First-principles data

compound  symmetry  theory  result
Y2S2Se  R-3m  r2SCAN+D3(BJ)  unit cell volume (hexagonal axes, Z = 3) 395.3 Å³; volume per atom 26.35 Å³
Co2TiSi2  I4/mmm  r2SCAN  unit cell volume 125.6 Å³; number of atoms in the cell 10
zircon-type yttrium orthoarsenate  -  PBEsol  unit cell volume (Z = 4) 314.3 Å³; volume per atom 13.10 Å³
ZnAg2O4  I4_1/a  PBEsol  unit cell volume 320.0 Å³; number of formula units Z 4; volume per atom 11.43 Å³
Al2In4Y3  C2/m  r2SCAN  unit cell volume (Z = 2) 426.4 Å³
MnLuOTe2  C2/m  PET-OMat-S (machine-learned potential)  unit cell volume (Z = 4) 436.2 Å³; volume per atom 21.81 Å³
Zn2SeTe  Pmm2  PET-OMAD-S (machine-learned potential)  unit cell volume (12 atoms) 301.5 Å³; volume per atom 25.12 Å³
Sc2HfB6  P6/mmm  r2SCAN  unit cell volume (Z = 1) 89.91 Å³
elpasolite FeNaRb2F6  -  r2SCAN+U  unit cell volume (Z = 4) 602.0 Å³
AlGa7N4P4  P3m1  PBEsol  unit cell volume 245.8 Å³; number of formula units Z 1
AlRu2W  P4/mmm  PBEsol  unit cell volume 55.40 Å³; number of formula units Z 1
NiCu2SiO4  P2/m  r2SCAN  unit cell volume (8 atoms) 79.85 Å³